Simulation summary

Calculations on the (110) face of Mg-Sc-Zn compound Mg2ScZn (space group P4mm) (d_slab = 17.8 Å) with LDA (remark: doubtful: it includes the strain energy of another functional's geometry) yield a surface energy of 1.04 J/m2. With r2SCAN, we obtain for CsCl-type LaAg(100) (outermost layer half a plane of Ag, subsurface La) a surface energy of 1.02 J/m2. Calculations on the (11-20) face of Ba-Pt-Zn-In compound BaPtZnIn (space group R3m) (d_slab = 9.0 Å) with HISS+SOC (remark: doubtful: it includes the strain energy of another functional's geometry) yield a surface energy of 0.75 J/m2. With WC, we obtain for the (110) surface of NbAuAl (space group I4mm) (8.4 Å film) (remark: doubtful: it includes the strain energy of another functional's geometry) a surface energy of 1.67 J/m2. With SevenNet-l3i5 (machine-learned potential), we obtain for the (11-20) surface of LaMnSbO6 (space group P312) (5.1 Å film) a surface energy of 0.93 J/m2. Calculations on the (110) surface of Fe2Co2Pd (space group I4/mmm) (7.9 Å film) with r2SCAN yield a surface energy of 2.21 J/m2. Calculations on the (100) face of magnesium zinc oxide MgZnO2 (space group Pna2_1) with r2SCAN yield a surface energy of 1.30 J/m2. Calculations on the (001) face of Ca-Pd-Cu compound Ca2PdCu (space group P2_1/m) (outermost layer Ca, subsurface Pd) with r2SCAN yield a surface energy of 0.94 J/m2. Calculations on the (11-23) surface of KZnSb (space group P-6m2) with r2SCAN yield a surface energy of 0.42 J/m2. With r2SCAN, we obtain for As2 Se2 Te1(11-20) (space group R3m) a surface energy of 0.27 J/m2. Calculations on the (001) face of Ta-Ni-Ru compound TaNi2Ru (space group P4_2/mmc) with r2SCAN yield a surface energy of 2.97 J/m2. Calculations on C3 N1 Ta6(2-1-13) (space group R3) with r2SCAN yield a surface energy of 2.76 J/m2. With r2SCAN, we obtain for the (20-21) surface of Ni3Ga2Ge (space group P6/mmm) (no spin) a surface energy of 1.58 J/m2. With r2SCAN, we obtain for the (21-34) face of zinc titanium nitride Zn3Ti4N7 (space group R3) a surface energy of 1.58 J/m2. With r2SCAN, we obtain for the (001) face of magnesium rhodium arsenide Mg2Rh3As3 (space group Immm) a surface energy of 0.50 J/m2. With r2SCAN, we obtain for the (010) face of Mg-Ag-Al compound MgAg6Al3 (space group P2_1/m) a surface energy of 1.00 J/m2. Calculations on the (201) face of ruthenium telluride RuTe2 (space group Pa-3) with r2SCAN yield a surface energy of 1.17 J/m2. Calculations on the (331) face of Ti-Ta-Co compound TiTaCo6 (space group Fm-3m) (treated as non-magnetic) with PBEsol yield a surface energy of 3.31 J/m2. Calculations on the (010) face of Ta-W-Mo compound Ta3W2Mo (space group Cmmm) (d_slab = 20.3 Å) with r2SCAN+SOC yield a surface energy of 2.99 J/m2. Calculations on the (103) surface of Ba2TeF2 (space group I4/mmm) with r2SCAN yield a surface energy of 0.42 J/m2. With r2SCAN, we obtain for C2 O6 Rb1 Sc1(010) (space group C2/c) a surface energy of 0.48 J/m2. Calculations on the (110) face of Nb-Ga-Sn compound Nb6GaSn (space group Pm-3) with r2SCAN yield a surface energy of 2.09 J/m2. With r2SCAN, we obtain for the (0001) face of Hf-V-Ir compound Hf2VIr3 (space group R-3m) a surface energy of 2.71 J/m2. With MACE-MPA-0 (machine-learned potential), we obtain for the (100) face of Sc-Pd-Ag compound ScPd5Ag2 (space group I4/mmm) (d_slab = 8.0 Å) a surface energy of 1.33 J/m2. With r2SCAN, we obtain for the (001) surface of TiNiSi-type LaPtSn (space group Pnma) (ending in La over PtSn) a surface energy of 1.19 J/m2. With r2SCAN, we obtain for the (010) face of strontium calcium oxide SrCa4O5 (space group C2/m) (outermost layer SrCa4O5, subsurface SrCa4O5) a surface energy of 1.57 J/m2. With r2SCAN+rVV10, we obtain for the (100) surface of CdC12N2H10Br2 (space group P-1) (ending in Br over H) a surface energy of 0.23 J/m2. With r2SCAN, we obtain for the (001) face of Ni-Zn-Al compound Ni5Zn2Al (space group I4/mmm) (outermost layer half a plane of Zn, subsurface 2 Ni) a surface energy of 2.09 J/m2. Calculations on the (100) face of Nb-Mo-Rh compound Nb2MoRh (space group P4/mmm) (outermost layer half a plane of MoRh, subsurface 2 Nb) with r2SCAN yield a surface energy of 2.68 J/m2. With r2SCAN, we obtain for the (02-21) surface of Ca3Y3Ni4Al6O24 (space group R-3c) (remark: may be polar) a surface energy of 1.56 J/m2.